Calculated properties

Q: What does PBEsol give for tetragonal TiPtAuLi (space group I-4m2)?
A: The formation energy is -0.61 eV per atom.

Q: What does r2SCAN+rVV10 give for monoclinic AgOs2O2Br6 (space group Cm)?
A: The formation energy is -0.53 eV per atom.

Task: estimate the r2SCAN+rVV10 result for rhombohedral PtSSe (space group R-3m) (remark: doubtful: it includes the strain energy of another functional's geometry).
Answer: formation energy -0.46 eV per atom

Q: What does r2SCAN+rVV10 give for monoclinic FeCuAsI (space group P21)?
A: The formation energy is -0.09 eV per atom.

Q: What does PBEsol give for Ta2NbWMo2N4 (space group Amm2)?
A: The formation energy is -0.86 eV per atom.

Task: estimate the r2SCAN+rVV10 result for monoclinic CsRb2NpBr8 (space group P2/m).
Answer: formation energy -1.65 eV per atom

Q: What does r2SCAN+U+rVV10 give for trigonal Mg2MnSnO6 (space group P-31c)?
A: The formation energy is -2.41 eV per atom.

Task: estimate the r2SCAN result for hexagonal BaNi3Ge2 (space group P63/mmc).
Answer: formation energy -0.41 eV per atom

Q: What does AM05 give for FeSnSi (space group I4/mmm) (remark: doubtful: it includes the strain energy of another functional's geometry)?
A: The formation energy is -0.19 eV per atom.

Task: estimate the WC result for rhombohedral CaLaNS (space group R3m) (remark: doubtful: it includes the strain energy of another functional's geometry).
Answer: formation energy -1.93 eV per atom

Q: What does HSE06 give for SrLaPt2Sb2 (space group P-3m1)?
A: The formation energy is -1.26 eV per atom.

Q: What does r2SCAN give for orthorhombic Hf3InN (space group Cmcm)?
A: The formation energy is -0.96 eV per atom.